MS1 run on SrRu2SiAs (I4mm) finished: cell volume V = 186.6 Å³, number of formula units Z = 2
r2SCAN meta-GGA run on Ba3In2N4 (C2/c) finished: cell volume V = 725.8 Å³, number of atoms in the cell = 36
r2SCAN meta-GGA run on Ni5Co2Ag4 (Cm) finished: cell volume V = 289.6 Å³, number of formula units Z = 2
PET-OMat-S (machine-learned potential) run on ZrNiGe (P4/nmm) finished: cell volume V (6 atoms) = 96.11 Å³
HISS run on TaSb (P213) finished: cell volume V = 155.6 Å³, number of atoms in the cell = 8, volume per atom = 19.45 Å³
DFT-LDA run on GeBiSbTe4 (R3m) finished: cell volume V (hexagonal axes, Z = 3) = 637.1 Å³, volume per atom = 30.34 Å³
DFT (PBEsol) run on Ba2LaNbO6 (C2/m) finished: cell volume V (Z = 2) = 318.1 Å³, volume per atom = 15.91 Å³
ωB97X run on Rb2Ag2SeTe (P-6m2) finished: cell volume V (6 atoms) = 196.7 Å³
DFT (PBEsol) run on Ba4H4IBr3 (I4mm) finished: cell volume V (Z = 2) = 601.2 Å³
HSE06 hybrid DFT run on K2TeI2Br2 (Fmmm) finished: cell volume V (28 atoms) = 1148 Å³
r²SCAN+D3(BJ) run on Ga4TeSeS2 (P3m1) finished: cell volume V = 194.9 Å³, number of formula units Z = 1
r2SCAN meta-GGA run on PtAs2 (P-3m1) finished: cell volume V (3 atoms) = 55.62 Å³
RPBE run on CuTlSe2 (I-42d) finished: cell volume V = 464.0 Å³, number of formula units Z = 4
DFT (PBE) run on Cr3Re3C (Fd-3m) finished: cell volume V = 1360 Å³, number of formula units Z = 16
r2SCAN meta-GGA run on CaNiZn (C2/m) finished: cell volume V (12 atoms) = 232.4 Å³
r2SCAN meta-GGA run on wurtsalt ZnZrN2 finished: cell volume V (Z = 1) = 49.20 Å³
vdW-DF2 run on C3S2Cl4 (P-1) finished: cell volume V = 416.5 Å³, number of atoms in the cell = 18
SevenNet-l3i5 (machine-learned potential) run on InPbTeF (P4/nmm) finished: cell volume V (Z = 2) = 213.2 Å³
MACE-MPA-0 (machine-learned potential) run on Cd2TiO4 (P4322) finished: cell volume V = 378.5 Å³, number of atoms in the cell = 28
r2SCAN meta-GGA run on RaTc2P2 (I4/mmm) finished: cell volume V (10 atoms) = 211.8 Å³
DFT (PBEsol) run on InBi (P2/m) finished: cell volume V (2 atoms) = 57.01 Å³
r2SCAN meta-GGA run on NiRhPdSn (I-4m2) finished: cell volume V = 118.0 Å³, number of formula units Z = 2, volume per atom = 14.75 Å³
DFT-LDA run on L12 VIr3 finished: cell volume V (Z = 1) = 53.71 Å³
DFT (PBEsol) run on Hf2VCo (P4/mmm) finished: cell volume V (4 atoms) = 63.73 Å³